crystal; symmetry; case; method; remark; d_max from Fe to its first coordination shell [Å]; volumetric strain [%]
Mn2Fe3Pt2Ni; Pmm2; at 9 GPa; r²SCAN; not the ground state; 2.781; -5.145